{"compound": "SnS2", "space_group": "Fd-3m", "system": "S_i defect", "method": "r2SCAN with HSE06 band edges", "remark": "further charges may be stable", "E(4+/3+) - E_VBM [eV]": 0.34, "E_CBM - E(4+/3+) [eV]": 1.73, "E(3+/2+) - E_VBM [eV]": 0.43, "E_CBM - E(3+/2+) [eV]": 1.64, "E(2+/+) - E_VBM [eV]": 0.90, "E_CBM - E(2+/+) [eV]": 1.18}
{"compound": "PtP2O6", "space_group": "Pmna", "system": "Cl_O defect, Wyckoff site 8i, x = 0.11, y = 0.26, z = 0.83", "method": "HSE", "E(+/0) - E_VBM [eV]": 2.38, "E_CBM - E(+/0) [eV]": 2.01, "E(0/-) - E_VBM [eV]": 2.44, "E_CBM - E(0/-) [eV]": 1.95}
{"compound": "BaTi4O9", "space_group": "Pmmn", "system": "Ti_i defect", "method": "r2SCAN with HSE06 band edges", "remark": "further charges may be stable", "E(+/0) - E_VBM [eV]": 3.82, "E_CBM - E(+/0) [eV]": 0.61}
{"compound": "La2GeI2", "space_group": "R-3m", "system": "As on Ge's site", "method": "r2SCAN+rVV10 with HSE06 band edges", "remark": "Its formation energy is below zero at every Fermi level, so either the crystal takes up this defect in bulk, or a competing phase that would limit it isn't listed", "E(+/0) - E_VBM [eV]": 0.69, "E_CBM - E(+/0) [eV]": 0.02}
{"compound": "Li2CaGeO4", "space_group": "I-42m", "system": "Li_Ca defect", "method": "HSE", "remark": "further charges may be stable", "E(+/-) - E_VBM [eV]": 0.80, "E_CBM - E(+/-) [eV]": 5.38}
{"compound": "Zn3P2S8", "space_group": "P-4n2", "system": "In_Zn defect, Wyckoff site 4h, x = 0, y = 0.5, z = 0.02", "method": "r2SCAN with HSE06 band edges", "remark": "further charges may be stable", "E(+/-) - E_VBM [eV]": 2.47, "E_CBM - E(+/-) [eV]": 0.99}
{"compound": "amorphous Si2N2O", "system": "Br on N's site, mean over sites", "method": "HSE", "remark": "this method failed its lab check in oxides; a learned potential made the glass", "E(2+/0) - E_VBM [eV]": 1.20, "E_CBM - E(2+/0) [eV]": 3.49}
{"compound": "ordered Ga1.5Al0.5O3", "space_group": "R-3", "system": "H_i defect", "method": "r2SCAN with HSE06 band edges", "E(+/-) - E_VBM [eV]": 4.89, "E_CBM - E(+/-) [eV]": 0.39}
{"compound": "2H-MoS2", "system": "In_Mo defect", "method": "DD-RSH-CAM", "remark": "further charges may be stable", "E(0/-) - E_VBM [eV]": 0.45, "E_CBM - E(0/-) [eV]": 1.03}
{"compound": "β-Ga2O3", "space_group": "C2/m", "system": "In on Ga's site next to interstitial O", "method": "PBE0", "remark": "the host may rearrange around In_Ga–O_i(+2)", "E(2+/+) - E_VBM [eV]": 1.05}
{"compound": "Pr5Si2O8(SeO3)3F", "space_group": "P-1", "system": "V_Pr defect, Wyckoff site 2i, x = 0.35, y = 0.47, z = 0.26", "method": "HSE", "remark": "4f levels left out", "E(-/3-) - E_VBM [eV]": 1.97, "E_CBM - E(-/3-) [eV]": 3.61}
{"compound": "chernovite (YAsO4)", "system": "H_i defect", "method": "r2SCAN with HSE06 band edges", "E(+/-) - E_VBM [eV]": 4.11, "E_CBM - E(+/-) [eV]": 2.01}
{"compound": "AgHg2GaS4", "space_group": "I-42m", "system": "Ga_Hg defect", "method": "HSE", "E(+/0) - E_VBM [eV]": 1.19, "E_CBM - E(+/0) [eV]": 0.00}
{"compound": "chalcopyrite CuGaSe2", "space_group": "I-42d", "system": "Si on Ga's site", "method": "r2SCAN with HSE06 band edges", "remark": "further charges may be stable", "E(+/0) - E_VBM [eV]": 1.34, "E_CBM - E(+/0) [eV]": 0.01}
{"compound": "half-Heusler ScAuSn", "system": "Ba_Au defect", "method": "r2SCAN with HSE06 band edges", "E(+/0) - E_VBM [eV]": 0.09, "E_CBM - E(+/0) [eV]": 0.21}
{"compound": "NdBi2O4I", "space_group": "P4/mmm", "system": "Te_I defect", "method": "HSE", "remark": "4f levels left out", "E(0/-) - E_VBM [eV]": 1.17, "E_CBM - E(0/-) [eV]": 0.87}
{"compound": "Ag2In2Te3S", "space_group": "C2", "system": "V_Te defect, Wyckoff position 2a (0, 0.73, 0)", "method": "HSE", "remark": "further charges may be stable", "E(2+/0) - E_VBM [eV]": 0.29, "E_CBM - E(2+/0) [eV]": 0.77}
{"compound": "copper scandium gallium oxide Cu₂ScGaO₄", "space_group": "P3̄m1", "system": "Er dopant on a Cu site", "method": "HSE", "remark": "further charges may be stable; 4f levels left out", "E(2+/+) - E_VBM [eV]": 2.29, "E_CBM - E(2+/+) [eV]": 0.23, "E(+/0) - E_VBM [eV]": 2.46, "E_CBM - E(+/0) [eV]": 0.06}
{"compound": "wurtzite-stannite Cu2CdGeSe4", "system": "Cu_Cd defect", "method": "DD-RSH-CAM", "E(0/-) - E_VBM [eV]": 0.61, "E_CBM - E(0/-) [eV]": 0.74}
{"compound": "Rb5LiO2Te", "space_group": "P4/mmm", "system": "Te vacancy", "method": "HSE", "remark": "further charges may be stable", "E(2+/+) - E_VBM [eV]": 0.73, "E_CBM - E(2+/+) [eV]": 1.22, "E(+/0) - E_VBM [eV]": 1.53, "E_CBM - E(+/0) [eV]": 0.43}
{"compound": "InTa(PO4)2(SO4)", "space_group": "Cc", "system": "Ta_i defect", "method": "DD-RSH-CAM", "E(0/-) - E_VBM [eV]": 6.95, "E_CBM - E(0/-) [eV]": 0.62}
{"compound": "Ag4HgGe2S7", "space_group": "Cc", "system": "V_Ag defect, Wyckoff position 4a (0.21, 0.31, 0.07)", "method": "HSE", "E(+/-) - E_VBM [eV]": 0.49, "E_CBM - E(+/-) [eV]": 1.13}
{"compound": "KCdSb", "space_group": "P4/nmm", "system": "In_Cd defect", "method": "HSE", "remark": "further charges may be stable", "E(+/0) - E_VBM [eV]": 0.36, "E_CBM - E(+/0) [eV]": 0.01}
{"compound": "BaSe2", "space_group": "C2/c", "system": "V_Ba defect", "method": "r2SCAN+rVV10 with HSE06 band edges", "remark": "further charges may be stable", "E(-/2-) - E_VBM [eV]": 0.96, "E_CBM - E(-/2-) [eV]": 0.68}
{"compound": "ordered Mg0.25Cd0.75S", "space_group": "P-43m", "system": "H_i defect", "method": "HSE", "E(+/-) - E_VBM [eV]": 2.28, "E_CBM - E(+/-) [eV]": 0.42}
{"compound": "BN", "space_group": "F-43m", "system": "(C_B–Mg_B) defect complex", "method": "HSE", "E(+/0) - E_VBM [eV]": 0.12, "E_CBM - E(+/0) [eV]": 5.68, "E(0/2-) - E_VBM [eV]": 5.52, "E_CBM - E(0/2-) [eV]": 0.28}
{"compound": "Sr6ZrO8", "space_group": "Fm-3m", "system": "Zr-site vanadium", "method": "HSE", "E(+/0) - E_VBM [eV]": 2.30, "E_CBM - E(+/0) [eV]": 3.00, "E(0/-) - E_VBM [eV]": 3.38, "E_CBM - E(0/-) [eV]": 1.92, "E(-/2-) - E_VBM [eV]": 4.74, "E_CBM - E(-/2-) [eV]": 0.56}
{"compound": "ZnBe3Te4", "space_group": "P-43m", "system": "Cr_Zn defect", "method": "HSE", "E(+/0) - E_VBM [eV]": 0.01, "E_CBM - E(+/0) [eV]": 2.71, "E(0/-) - E_VBM [eV]": 1.39, "E_CBM - E(0/-) [eV]": 1.33}
{"compound": "O0.6667Hf0.3333 glass", "system": "O_i defect, site average", "method": "r²SCAN", "remark": "the same calculation in HSE06 failed its lab check; a learned potential made the glass", "E(+/0) - E_VBM [eV]": 0.26, "E(0/-) - E_VBM [eV]": 1.19, "E(-/2-) - E_VBM [eV]": 0.81, "E(0/2-) - E_VBM [eV]": 1.00}
{"compound": "gurimite (Ba3V2O8)", "system": "O_i defect", "method": "DD-RSH-CAM", "E(-/2-) - E_VBM [eV]": 4.64, "E_CBM - E(-/2-) [eV]": 2.59}
{"compound": "alpha-Bi2O2(SeO3)", "space_group": "Aem2", "system": "S_O defect, crystallographic site 8d, x/a = 0.42, y/b = 0.15, z/c = 0.17", "method": "DD-RSH-CAM", "E(0/2-) - E_VBM [eV]": 3.62, "E_CBM - E(0/2-) [eV]": 1.26}
{"compound": "Pb2ZrTiO6", "space_group": "R3m", "system": "Ru_i defect", "method": "DD-RSH-CAM", "remark": "further charges may be stable", "E(4+/3+) - E_VBM [eV]": 1.53, "E_CBM - E(4+/3+) [eV]": 2.83, "E(3+/2+) - E_VBM [eV]": 1.68, "E_CBM - E(3+/2+) [eV]": 2.68, "E(2+/+) - E_VBM [eV]": 2.58, "E_CBM - E(2+/+) [eV]": 1.78}